Computed values

| crystal | symmetry | theory | result |
|---|---|---|---|
| cubic IrSbTe | P213 | r2SCAN | volume of the unit cell (12 atoms) 267.8 Å³ |
| cubic C4H12Br4FeP | F-43m | CHGNet 0.3.0+D3(BJ) (machine-learned potential) | volume of the unit cell 1224 Å³; number of atoms in the cell 88 |
| MnAu2 | Pnma | r2SCAN | volume of the unit cell (12 atoms) 201.8 Å³; volume per atom 16.82 Å³ |
| solid hydrogen peroxide (HO) | P41212 | HSE06+D3 | volume of the unit cell 123.9 Å³; number of atoms in the cell 16; volume per atom 7.745 Å³ |